r2SCAN predicts that LiEuAsS3 (P21/c) has an electrons per atom (filled shells, Eu 5d) of 1.4, an electrons per atom (filled shells, Eu 4f) of 6.9, a band centre from the Fermi level (filled shells, Eu 4f) of -0.13 eV, an electrons per atom (filled shells, As 4s) of 1.7, a band centre from the Fermi level (filled shells, As 4s) of -12.20 eV and an electrons per atom (filled shells, As 4p) of 2.8. r2SCAN gives LaEuCoH6 (F-43m) an electrons per atom (filled shells, La 5d) of 2.0, a band centre from the Fermi level (filled shells, La 5d) of -4.28 eV, an electrons per atom (filled shells, La 4f) of 0.2, a band centre from the Fermi level (filled shells, La 4f) of -3.44 eV, an electrons per atom (filled shells, Eu 5d) of 1.6 and a band centre from the Fermi level (filled shells, Eu 5d) of -4.51 eV. r2SCAN predicts that Tl2SrF8 (C2/m) has an electrons per atom (filled shells, Tl 6s) of 0.6, a band centre from the valence band top (filled shells, Tl 6s) of -4.51 eV, an electrons per atom (filled shells, Tl 6p) of 0.5, a band centre from the valence band top (filled shells, Tl 6p) of -2.48 eV, an electrons per atom (filled shells, F 2p) of 5.6 and a band centre from the valence band top (filled shells, F 2p) of -1.38 eV. r2SCAN predicts that Na3YPu2S6 (C2/m) has an electrons per atom (filled shells, Y 4d) of 1.7, an electrons per atom (filled shells, Pu 6d) of 2.0, an electrons per atom (filled shells, Pu 5f) of 5.3, a band centre from the valence band top (filled shells, Pu 5f) of -0.75 eV, an electrons per atom (filled shells, S 3p) of 4.8 and a band centre from the valence band top (filled shells, S 3p) of -2.96 eV. r2SCAN+rVV10 predicts that Zn2InF8 (P-1) has an electrons per atom (filled shells, Zn 3d) of 9.8, a band centre from the valence band top (filled shells, Zn 3d) of -3.90 eV, an electrons per atom (filled shells, In 5s) of 0.4, a band centre from the valence band top (filled shells, In 5s) of -4.85 eV, an electrons per atom (filled shells, In 5p) of 0.5 and a band centre from the valence band top (filled shells, In 5p) of -3.09 eV. r2SCAN+U gives Li2FeScO4 (Imma) an electrons per atom (filled shells, Fe 3d) of 5.7, a band centre from the valence band top (filled shells, Fe 3d) of -5.68 eV, an electrons per atom (filled shells, Sc 3d) of 1.3, a band centre from the valence band top (filled shells, Sc 3d) of -3.02 eV, an electrons per atom (filled shells, O 2p) of 5.2 and a band centre from the valence band top (filled shells, O 2p) of -2.44 eV. r2SCAN predicts that dittmarite-type KMgPO4·H2O has an electrons per atom (filled shells, O 2p) of 5.1 and a band centre from the valence band top (filled shells, O 2p) of -2.56 eV. r2SCAN+rVV10 predicts that BaAcInS4 (P21/m) has an electrons per atom (filled shells, Ba 5p) of 6.0, a band centre from the valence band top (filled shells, Ba 5p) of -12.55 eV, an electrons per atom (filled shells, In 5s) of 0.9, a band centre from the valence band top (filled shells, In 5s) of -6.78 eV, an electrons per atom (filled shells, In 5p) of 1.7 and an electrons per atom (filled shells, Ac 6d) of 1.7. r2SCAN gives MgHfIr4Zn2 (P4/mmm) an electrons per atom (filled shells, Hf 5d) of 3.1, a band centre from the Fermi level (filled shells, Hf 5d) of -3.22 eV, an electrons per atom (filled shells, Ir 5d) of 8.3, a band centre from the Fermi level (filled shells, Ir 5d) of -2.41 eV, an electrons per atom (filled shells, Zn 3d) of 10 and a band centre from the Fermi level (filled shells, Zn 3d) of -6.79 eV. r2SCAN gives HoAuGe (P63mc) an electrons per atom (filled shells, Ho 5d) of 2.2, a band centre from the Fermi level (filled shells, Ho 5d) of -3.77 eV, an electrons per atom (filled shells, Au 5d) of 9.5, a band centre from the Fermi level (filled shells, Au 5d) of -6.07 eV, an electrons per atom (filled shells, Ge 4s) of 1.4 and a band centre from the Fermi level (filled shells, Ge 4s) of -9.70 eV. r2SCAN gives Ba2Ag5Ge3 (P-4m2) an electrons per atom (filled shells, Ge 4p) of 3.1 and a band centre from the Fermi level (filled shells, Ge 4p) of -2.84 eV. r2SCAN gives BaPt5Ge3 (Cmcm) an electrons per atom (filled shells, Ba 5p) of 6.0, a band centre from the Fermi level (filled shells, Ba 5p) of -13.48 eV, an electrons per atom (filled shells, Pt 5d) of 9.0, a band centre from the Fermi level (filled shells, Pt 5d) of -3.58 eV, an electrons per atom (filled shells, Ge 4s) of 1.5 and a band centre from the Fermi level (filled shells, Ge 4s) of -9.40 eV. r2SCAN+rVV10 gives BaAg2ThBr8 (P-1) an electrons per atom (filled shells, Ag 4d) of 9.9, a band centre from the valence band top (filled shells, Ag 4d) of -2.31 eV, an electrons per atom (filled shells, Ba 5p) of 6.0, a band centre from the valence band top (filled shells, Ba 5p) of -12.36 eV, an electrons per atom (filled shells, Th 6d) of 2.1 and an electrons per atom (filled shells, Th 5f) of 0.6. r2SCAN predicts that La2GaGe (P21/m) has an electrons per atom (filled shells, Ga 4p) of 2.1, a band centre from the Fermi level (filled shells, Ga 4p) of -1.75 eV, an electrons per atom (filled shells, Ge 4s) of 1.3, a band centre from the Fermi level (filled shells, Ge 4s) of -8.21 eV, an electrons per atom (filled shells, Ge 4p) of 2.9 and a band centre from the Fermi level (filled shells, Ge 4p) of -2.09 eV. r2SCAN+U gives NaBa3Pu2O9 (P1) an electrons per atom (filled shells, Ba 5p) of 5.9, a band centre from the valence band top (filled shells, Ba 5p) of -11.46 eV, an electrons per atom (filled shells, Pu 6d) of 1.7, a band centre from the valence band top (filled shells, Pu 6d) of -3.49 eV, an electrons per atom (filled shells, Pu 5f) of 4.7 and a band centre from the valence band top (filled shells, Pu 5f) of -1.84 eV. r2SCAN gives SrPd2GeSb (P4/nmm) an electrons per atom (filled shells, Pd 4d) of 9.4, a band centre from the Fermi level (filled shells, Pd 4d) of -3.39 eV, an electrons per atom (filled shells, Ge 4s) of 1.6, a band centre from the Fermi level (filled shells, Ge 4s) of -8.53 eV, an electrons per atom (filled shells, Ge 4p) of 3.0 and a band centre from the Fermi level (filled shells, Ge 4p) of -2.89 eV. r2SCAN gives SrCa2WO6 (R-3) an electrons per atom (filled shells, W 5d) of 3.0, a band centre from the valence band top (filled shells, W 5d) of -3.81 eV, an electrons per atom (filled shells, O 2p) of 5.1 and a band centre from the valence band top (filled shells, O 2p) of -1.69 eV. r2SCAN gives Y12Cu5Sn (Immm) an electrons per atom (filled shells, Sn 5p) of 3.4 and a band centre from the Fermi level (filled shells, Sn 5p) of -2.25 eV. r2SCAN predicts that Ag6Au3Sn (P21/m) has an electrons per atom (filled shells, Sn 5p) of 3.0 and a band centre from the Fermi level (filled shells, Sn 5p) of -3.55 eV. r2SCAN gives HfCoB3 (Cmcm) an electrons per atom (filled shells, Hf 5d) of 3.1, a band centre from the Fermi level (filled shells, Hf 5d) of -4.38 eV, an electrons per atom (filled shells, Co 3d) of 7.8, a band centre from the Fermi level (filled shells, Co 3d) of -2.09 eV, an electrons per atom (filled shells, B 2p) of 2.5 and a band centre from the Fermi level (filled shells, B 2p) of -5.03 eV. r2SCAN predicts that Ti4RuBi2 (I4/mcm) has an electrons per atom (filled shells, Bi 6p) of 3.8 and a band centre from the Fermi level (filled shells, Bi 6p) of -3.03 eV. r2SCAN gives MnCuGa (P63/mmc) an electrons per atom (filled shells, Mn 3d) of 5.6, a band centre from the Fermi level (filled shells, Mn 3d) of -3.17 eV, an electrons per atom (filled shells, Cu 3d) of 9.7, a band centre from the Fermi level (filled shells, Cu 3d) of -3.70 eV, an electrons per atom (filled shells, Ga 4s) of 1.3 and a band centre from the Fermi level (filled shells, Ga 4s) of -7.22 eV. r2SCAN gives Mo6Fe3PtN2 (P21) an electrons per atom (filled shells, N 2p) of 4.0 and a band centre from the Fermi level (filled shells, N 2p) of -6.48 eV. r2SCAN+rVV10 gives TlPuSiS4 (P-1) an electrons per atom (filled shells, Tl 6s) of 1.9, a band centre from the valence band top (filled shells, Tl 6s) of -4.54 eV, an electrons per atom (filled shells, Tl 6p) of 0.8, an electrons per atom (filled shells, Pu 6d) of 1.9, an electrons per atom (filled shells, Pu 5f) of 5.3 and a band centre from the valence band top (filled shells, Pu 5f) of -0.66 eV.